Computed values

Task: estimate the r2SCAN+rVV10 result for the CuSiF6·4H2O(111) surface (space group P2_1/c) (outermost layer F, subsurface 2 H).
Answer: theoretical E_gap at the surface 1.52 eV